{"formula": "Ta4NbRh5", "sg": "P4/mmm", "xc": "r²SCAN", "nearest neighbours (Ta–Rh) [Å]": 2.76, "nearest neighbours (Nb–Rh) [Å]": 2.80}